DFT results

tetragonal WOCl4 in I4 | PBE0 | unit-cell volume (12 atoms) 368.6 Å³
monoclinic K2RbTlCl4 in P2/m | HSE06 | volume of the conventional unit cell (Z = 1) 270.1 Å³
cubic CrV6Ge in Pm-3 | MACE-MPA-0 (machine-learned potential) | unit cell volume 103.4 Å³ | number of atoms in the cell 8 | volume per atom 12.92 Å³
tetragonal W2Ta in I4/mmm | PBEsol | cell volume V (6 atoms) 97.52 Å³
hexagonal OsZrP in P-62m | r²SCAN | cell volume 138.1 Å³ | number of formula units Z 3
HoY3Ti4O14 in C2/c | r²SCAN | volume of the unit cell 1025 Å³ | number of formula units Z 4
In4Al2NAs5 in Pm | PBEsol | unit cell volume (Z = 1) 287.1 Å³
hexagonal CoTiSi in P-62m | r²SCAN | cell volume 115.4 Å³ | number of formula units Z 3